ordered Sr<sub>0.5</sub>Ca<sub>0.5</sub>AgAs (space group P-3m1) / r²SCAN / energy above the convex hull 19 meV per atom / atomization energy per atom 3.45 eV/atom / mass density 5.79 g/cm^3
MnIn2Cr2S6 (space group C2/m) / r²SCAN / root-mean-square displacement of Mn along one axis at 298 K 0.103 Å / root-mean-square displacement of In along one axis at 298 K 0.096 Å / root-mean-square displacement of Cr along one axis at 298 K 0.082 Å / root-mean-square displacement of S along one axis at 298 K 0.090 Å
H<sub>4</sub>K<sub>2</sub>Pt (space group P4<sub>2</sub>/mnm) / r²SCAN (remark: without LO-TO splitting) / top zone-centre optical mode 2082 cm^-1
AlGaMgSe<sub>4</sub> (space group I-4) / HSE06 / theoretical minimum vertical gap between the valence and conduction bands 3.27 eV / theoretical E<sub>g</sub> (with SOC) 3.13 eV / theoretical minimum vertical band gap in the presence of SOC 3.13 eV
ordered LaTe<sub>0.25</sub>S<sub>0.75</sub> (space group P6<sub>3</sub>/mmc) / r2SCAN+rVV10 / DOS at the Fermi level (SOC included) 0.35 per eV per atom
Bi<sub>4</sub>Ca (space group C2/c) / r2SCAN+rVV10 / Ca-3d N(E<sub>F</sub>) per eV per Ca atom 0.19 / Bi-6s N(E<sub>F</sub>) per eV per Bi atom 0.033 / Bi-6p N(E<sub>F</sub>) per eV per Bi atom 0.38
Cs<sub>2</sub>F<sub>12</sub>PuZn<sub>3</sub> (space group C2/m) / r2SCAN+U / magnetization 0.15 T
CaZn<sub>4</sub> (space group Cmcm) / r²SCAN / absorption cross section per unit volume of a small sphere in water from 400 to 700 nm 20 μm²/μm³ / absorption cross section per unit volume of a small sphere in water from 700 to 1350 nm 3.4 μm²/μm³
LiCa2NS (space group P4/mmm) / PBEsol / E<sub>f</sub> -1.30 eV/atom
Ba<sub>2</sub>S<sub>2</sub>Se<sub>2</sub>Sn (space group P2<sub>1</sub>/m) / r2SCAN+rVV10 / incompressibility 33 GPa
Ba5Hf2N6 (space group P-1) / r²SCAN / dE_g/dP 62.2 meV/GPa / theoretical volumetric deformation potential of the energy gap -3.85 eV / theoretical derivative of the smallest direct gap with respect to ln V -3.89 eV / bulk modulus 61.8 GPa
lanthanum copper oxyselenide(001) slab (space group P4/nmm), top layer a half layer of Cu, then Se / r²SCAN / Δz of surface Cu (positive away from the slab center) -0.71 Å
As<sub>2</sub>Se<sub>6</sub>Sn<sub>3</sub> (space group P-3), As<sub>Sn</sub>[0] center (8-fold site), 33-atom supercell, referenced to the pure elements / LDA (remark: doubtful: it includes the strain energy of another functional's geometry) / energy of formation 1.91 eV
Ga<sub>3</sub>NiTi<sub>2</sub> (space group Pmm2) / r²SCAN / plasma energy 2.83 eV / r.m.s. Fermi speed 3.31 ×10⁵ m/s / bulk resistivity × electron mean free path 21.0 ×10⁻¹⁶ Ω m² / smallest intraband plasma frequency 1.70 eV / largest principal plasma frequency 3.87 eV / product of resistivity and electron mean free path along the most favourable axis 11.6 ×10⁻¹⁶ Ω m²
C<sub>6</sub>H<sub>6</sub>N<sub>2</sub>O<sub>2</sub> (space group P2<sub>1</sub>/c) / r2SCAN+rVV10 / hole effective mass m<sub>h</sub>* at 23° from the (100) normal 1.4 m_e / m<sub>h</sub>* at 2° from [10−1] 3.5 m_e / hole effective mass along the b axis 6.7 m_e
C18H26Mo4N6O14 (space group P-1) / r2SCAN+rVV10 / energy above the convex hull 167 meV per atom / atomization energy per atom 4.92 eV/atom / mass density 2.49 g/cm^3
Si(100)–VB<sub>2</sub> interface / r2SCAN with HSE06 band edges (remark: this method failed its lab check) / φ<sub>Bn</sub> 0.50 eV / φ<sub>Bp</sub> 0.62 eV
Al<sub>3</sub>Ni<sub>2</sub>Y (space group P6/mmm) / r²SCAN / reflectivity (450 nm) 48 % / reflectivity (550 nm) 44 % / reflectivity (633 nm) 45 % / reflectivity (650 nm) 45 %
LaCu3Ru4O12 (space group Im-3), neutral O vacancy, O-rich / r²SCAN / formation energy before geometry optimization 3.95 eV / change in total magnetic moment 0.0 μB
AgGa<sub>2</sub>PdTi<sub>2</sub> (space group P-6m2) / HSE06 / theoretical energy band gap 0.00 eV
TiNb2AlC2 (space group P63/mmc) / PBEsol / frequency of the lowest Γ-point optical mode (negative values denote imaginary frequencies) 74.26 cm^-1 / 300 K lattice-scattering resistivity in the basal plane 15.53 μΩ cm / phonon resistivity ρ<sub>ph</sub> parallel to c at T = 300 K 58.78 μΩ cm / electron-phonon coupling strength λ 0.254 / electronic mean free path at T = 300 K 9.892 nm
CrNi<sub>2</sub>Pt<sub>3</sub> (space group Cmmm) / r²SCAN / log-log slope of magnetic moment versus volume 2.02 / bulk modulus 204 GPa
LaIr2Sn2 (space group P21/m) / r²SCAN / imaginary part of the dielectric constant due to interband transitions at 0.5 eV 64 / imaginary part of the dielectric constant due to interband transitions at 0.75 eV 42 / imaginary part of the dielectric constant due to interband transitions at 1 eV 38 / imaginary part of the dielectric constant due to interband transitions at 1.25 eV 30 / imaginary part of the dielectric constant due to interband transitions at 1.5 eV 24 / imaginary part of the dielectric constant due to interband transitions at 2 eV 14
chromium oxyhydroxide (space group Pmn2<sub>1</sub>) / r2SCAN+U / mass density 4.51 g/cm^3; vs expt.: CrO(OH) (bracewellite, Pnma): density 4.286 g/cm³ (calculated from X-ray cell)